DFT results

Q: What does r²SCAN-L give for tetragonal HfNi2Ge2 [P4/nmm, tetragonal]?
A: The near-Fermi-level density of states (DOS, window half-width ≈ 0.2 eV) is 0.437 states/eV per atom.